DFT results

Compound; Space group; Method; E(VB) − E(VB−1) [eV]
tetragonal Pa2Rb2O5F2; I4/mmm; r2SCAN meta-GGA; 0.00
cubic Ba4SiAs4; P-43n; r2SCAN+rVV10; 0.00
ZnAl2Se4; Fd-3m; r2SCAN meta-GGA; 0.00